First-principles data

At the r²SCAN level, α-sodium hexafluoroaluminate shows a strongest infrared line of 573 cm-1, a strongest infrared line's intensity of 389 km/mol, a total infrared intensity of 2129 km/mol and a highest polar longitudinal frequency of 683 cm-1.
According to r²SCAN+U and HSE06, neodymium chromite [Pnma, no. 62] has a strongest infrared line of 436 cm-1, a strongest infrared line's intensity of 707 km/mol, a total infrared intensity of 4760 km/mol and a highest polar longitudinal frequency of 711 cm-1.
At the r²SCAN+rVV10 and r²SCAN level, Se₂S [P1, no. 1] shows a strongest infrared line of 356 cm-1, a strongest infrared line's intensity of 8.05 km/mol, a total infrared intensity of 20.9 km/mol and a highest polar longitudinal frequency of 377 cm-1.
According to r²SCAN, Ba₂ZnV₂O₈ [P2₁/c, no. 14] has a strongest infrared line of 823 cm-1, a strongest infrared line's intensity of 1137 km/mol, a total infrared intensity of 8397 km/mol and a highest polar longitudinal frequency of 948 cm-1.
At the r²SCAN level, Sr₃Al₂WO₉ [P3̄m1, no. 164] shows a strongest infrared line of 303 cm-1, a strongest infrared line's intensity of 4010 km/mol, a total infrared intensity of 15569 km/mol and a highest polar longitudinal frequency of 825 cm-1.
At the r²SCAN+rVV10 and r²SCAN level, CH₃LaO₇S [P4₃, no. 78] shows a strongest infrared line of 3469 cm-1, a strongest infrared line's intensity of 1270 km/mol, a total infrared intensity of 9416 km/mol and a highest polar longitudinal frequency of 3663 cm-1.
According to r²SCAN, Cu2MoO4 [Fd-3m] has a strongest infrared line of 716 cm-1, a strongest infrared line's intensity of 2464 km/mol, a total infrared intensity of 2751 km/mol and a highest polar longitudinal frequency of 748 cm-1.
According to r²SCAN, Ba₂BiScO₆ [Fm3̄m, no. 225] has a strongest infrared line of 231 cm-1, a strongest infrared line's intensity of 4892 km/mol, a total infrared intensity of 10070 km/mol and a highest polar longitudinal frequency of 672 cm-1.
At the r²SCAN+rVV10 and r²SCAN level, GeSb4S7 [P21/m] shows a strongest infrared line of 111 cm-1, a strongest infrared line's intensity of 2756 km/mol, a total infrared intensity of 8601 km/mol and a highest polar longitudinal frequency of 350 cm-1.
According to r²SCAN, Th2N2S [P-3m1] has a strongest infrared line of 365 cm-1, a strongest infrared line's intensity of 4693 km/mol, a total infrared intensity of 7705 km/mol and a highest polar longitudinal frequency of 609 cm-1.
At the r²SCAN level, Zr₂RuPtSb₂ [I4̄2d, no. 122] shows a strongest infrared line of 219 cm-1, a strongest infrared line's intensity of 592 km/mol, a total infrared intensity of 2262 km/mol and a highest polar longitudinal frequency of 252 cm-1.
According to r²SCAN, zinc metasilicate [Ibam, no. 72] has a strongest infrared line of 933 cm-1, a strongest infrared line's intensity of 880 km/mol, a total infrared intensity of 3456 km/mol and a highest polar longitudinal frequency of 1142 cm-1.
According to r²SCAN, ZnSc₂Se₄ spinel has a strongest infrared line of 196 cm-1, a strongest infrared line's intensity of 2718 km/mol, a total infrared intensity of 3159 km/mol and a highest polar longitudinal frequency of 308 cm-1.
According to r²SCAN, LaS2 [Pnma] has a strongest infrared line of 187 cm-1, a strongest infrared line's intensity of 398 km/mol, a total infrared intensity of 1306 km/mol and a highest polar longitudinal frequency of 447 cm-1.
According to r²SCAN, Bi₁₀O₁₂(SeO₄)₃ [C2, no. 5] has a strongest infrared line of 865 cm-1, a strongest infrared line's intensity of 2633 km/mol, a total infrared intensity of 31586 km/mol and a highest polar longitudinal frequency of 904 cm-1.
At the r²SCAN+rVV10 and r²SCAN level, Ca3Sb2 [P-3m1] shows a strongest infrared line of 192 cm-1, a strongest infrared line's intensity of 505 km/mol, a total infrared intensity of 1384 km/mol and a highest polar longitudinal frequency of 224 cm-1.
At the r²SCAN+U and HSE06 level, NiB₂S₄O₁₆ [C2/c, no. 15] shows a strongest infrared line of 893 cm-1, a strongest infrared line's intensity of 3476 km/mol, a total infrared intensity of 17948 km/mol and a highest polar longitudinal frequency of 1422 cm-1.
According to r²SCAN+rVV10 and r²SCAN, niobium tetrabromide [C2/m, no. 12] has a strongest infrared line of 284 cm-1, a strongest infrared line's intensity of 221 km/mol, a total infrared intensity of 668 km/mol and a highest polar longitudinal frequency of 323 cm-1.
At the r²SCAN+rVV10 and HSE06 level, KGdS₂ [R3̄m, no. 166] shows a strongest infrared line of 182 cm-1, a strongest infrared line's intensity of 1127 km/mol, a total infrared intensity of 1423 km/mol and a highest polar longitudinal frequency of 302 cm-1.
According to r²SCAN, Sr₆GeO₈ [Fm3̄m, no. 225] has a strongest infrared line of 294 cm-1, a strongest infrared line's intensity of 4343 km/mol, a total infrared intensity of 9513 km/mol and a highest polar longitudinal frequency of 516 cm-1.
According to r²SCAN+rVV10 and r²SCAN, BaCaMgBi₂ [Cmc2₁, no. 36] has a strongest infrared line of 156 cm-1, a strongest infrared line's intensity of 295 km/mol, a total infrared intensity of 1072 km/mol and a highest polar longitudinal frequency of 249 cm-1.
At the r²SCAN level, holmium tantalate [C2/c, no. 15] shows a strongest infrared line of 550 cm-1, a strongest infrared line's intensity of 1265 km/mol, a total infrared intensity of 5792 km/mol and a highest polar longitudinal frequency of 834 cm-1.
At the r²SCAN level, LaIrO₃ [Pnma, no. 62] shows a strongest infrared line of 549 cm-1, a strongest infrared line's intensity of 769 km/mol, a total infrared intensity of 3424 km/mol and a highest polar longitudinal frequency of 622 cm-1.
At the r²SCAN+rVV10 and r²SCAN level, (NH₄)₂SrFe(CN)₆ [P2₁/c, no. 14] shows a strongest infrared line of 3242 cm-1, a strongest infrared line's intensity of 2467 km/mol, a total infrared intensity of 17168 km/mol and a highest polar longitudinal frequency of 3377 cm-1.
According to r²SCAN, Cu₃TaSe₃S [R3m, no. 160] has a strongest infrared line of 284 cm-1, a strongest infrared line's intensity of 118 km/mol, a total infrared intensity of 258 km/mol and a highest polar longitudinal frequency of 411 cm-1.
At the r²SCAN+U and HSE06 level, Co2SiO4 [Imma] shows a strongest infrared line of 877 cm-1, a strongest infrared line's intensity of 996 km/mol, a total infrared intensity of 4902 km/mol and a highest polar longitudinal frequency of 999 cm-1.
At the r²SCAN+rVV10 and r²SCAN level, Ag₂MgSnTe₄ [I4̄2m, no. 121] shows a strongest infrared line of 229 cm-1, a strongest infrared line's intensity of 509 km/mol, a total infrared intensity of 1076 km/mol and a highest polar longitudinal frequency of 260 cm-1.
According to r²SCAN+rVV10 and r²SCAN, tungsten ditelluride [R3m, no. 160] has a strongest infrared line of 200 cm-1, a strongest infrared line's intensity of 114 km/mol, a total infrared intensity of 126 km/mol and a highest polar longitudinal frequency of 246 cm-1.
According to r²SCAN, scandium niobate [C2/m, no. 12] has a strongest infrared line of 452 cm-1, a strongest infrared line's intensity of 2471 km/mol, a total infrared intensity of 9313 km/mol and a highest polar longitudinal frequency of 997 cm-1.
According to r²SCAN, melilite-type Ba₂ZnGe₂OS₆ has a strongest infrared line of 683 cm-1, a strongest infrared line's intensity of 1066 km/mol, a total infrared intensity of 4554 km/mol and a highest polar longitudinal frequency of 700 cm-1.
At the r²SCAN+U level, CoAsO₄ [I4₁md, no. 109] shows a strongest infrared line of 717 cm-1, a strongest infrared line's intensity of 1373 km/mol, a total infrared intensity of 4270 km/mol and a highest polar longitudinal frequency of 846 cm-1.
According to r²SCAN+U+rVV10 and HSE06, Mn(PF6)2 [P-1] has a strongest infrared line of 858 cm-1, a strongest infrared line's intensity of 969 km/mol, a total infrared intensity of 5163 km/mol and a highest polar longitudinal frequency of 977 cm-1.